Computed values

spinel LiTi2O4 in Fd-3m, bands: r2scan, kelvin: 600
functional: r2SCAN+DMFT on the frontier bands at 600 K
instantaneous local magnetic moment along one axis from DMFT on the frontier bands: 0.70 Bohr magnetons